We ran Eliashberg theory (on r²SCAN's linear response, with PBEsol's spin-orbit correction) on 1T-silicon ditelluride (P-3m1, #164) and found that its coherence length without defects in r2SCAN, with any correction for spin-orbit coupling is 91 nm, its product of λ and the phonons' mean square energy in r2SCAN, with any correction for spin-orbit coupling is 220 meV² and its logarithmic mean energy of the phonons that couple in r2SCAN, with any correction for spin-orbit coupling is 10.3 meV.